Calculations on Al vacancy in AgZn2AlTe4 in I-42m (in the growth that favours it most) with r²SCAN+rVV10 with HSE06 band edges (remark: further charges may be stable) yield a formation energy with the Fermi level at midgap of 1.11 eV.
Calculations on Co(NO3)2·2H2O in P21/c with r²SCAN+U+rVV10 yield an elastic tensor component C46 of -8.0 GPa.
With DFT-r2SCAN, we obtain for FeCrYSi2 in I-4m2 an electron occupation of the 3p subshell per silicon atom of 3.1 and an EF-referenced center of mass of the occupied Si 3p partial DOS of -3.29 eV.
Calculations on a two-dimensional (2D) nanosheet of ZnLiCl3 in Cmc2_1 (2 monolayers) with CHGNet 0.3.0+D3(BJ) (machine-learned potential) yield a cleaving energy of 0.16 J/m².
Calculations on Na4SbO5 in I4 with DFT-r2SCAN yield an energy above the hull (EAH) of 100 meV per atom, an atomization energy per atom of 3.71 eV/atom, a calculated density of 3.81 g/cc and a formation enthalpy with spin-orbit coupling of -1.599 eV/atom.
With DFT (LDA), we obtain for LiCa2PSe in P4/mmm a theoretical E_gap of 1.14 eV.
With PBEsol+DMFT, we obtain for ordered Ba0.5Sr0.5RuO3 in P6_3/mmc a maximum long-time d-shell magnetic moment in the paramagnetic phase of 0.707 μ_B, a largest unscreened (instantaneous) d-shell local moment of 1.664 μ_B and a quasi-particle mass in units of the bare band mass of 1.782.
Calculations on NaFe2(SO3)2(OH)·H2O in P-1 with r²SCAN+U+rVV10 yield a θCW of -43 K.